hexagonal Lu2Cu3In (P63/mmc) was studied in r2SCAN meta-GGA, where its volume of the conventional unit cell equals 213.4 Å³ and its number of formula units Z equals 2.